{"compound": "monoclinic RhTe2S6", "space_group": "C2/m", "method": "r2SCAN+rVV10", "average volume per atom [Å³/atom]": 22.6}
{"compound": "Mn2GeO4", "space_group": "Pnma", "method": "r2SCAN+U", "shear modulus [GPa]": 47, "E-modulus [GPa]": 124}
{"compound": "monoclinic Li6Ho(BO3)3", "space_group": "P21/c", "system": "Va_O, site 4e at 0.41 0.55 0.32", "method": "r2SCAN with HSE06 band edges", "ZPL for capture of a valence-band hole (initial charge state 0) [eV]": 3.38, "reorganization energy for hole capture by the q = 0 defect [eV]": 1.72, "mean phonon energy of the q → q + 1 hole-capture transition with q = 0 [meV]": 92, "HR factor S, lower limit (h⁺ capture, charge state 0)": 18.7, "crossing-point barrier for nonradiative multiphonon hole capture by the center in charge state 0 [eV]": 0.40, "emission peak energy for radiative hole capture in charge state 0 [eV]": 1.65}
{"compound": "orthorhombic CoFeCrO4", "space_group": "Imma", "method": "r2SCAN+U", "shear modulus [GPa]": 74.9, "E-modulus [GPa]": 200, "transverse contraction ratio": 0.33, "theoretical density [g/cc]": 5.26, "bulk modulus B [GPa]": 200, "universal elastic anisotropy index": 0.20}